- Y<sub>7</sub>Bi<sub>4</sub> (C2/m): r2SCAN+rVV10 conventional cell volume 1329 Å³, number of formula units Z 4
- C<sub>4</sub>H<sub>11</sub>NO<sub>2</sub>S (Pmn2<sub>1</sub>): r2SCAN+D3(BJ) (remark: doubtful: two programs disagree under rVV10) cell volume V (38 atoms) 320.5 Å³
- Gd<sub>3</sub>Si<sub>2</sub>O<sub>6</sub>Cl<sub>5</sub> (C2/m): r2SCAN meta-GGA unit cell volume (Z = 4) 1279 Å³
- TbScAgGa3 (P3m1): r2SCAN meta-GGA volume of the conventional unit cell (6 atoms) 117.7 Å³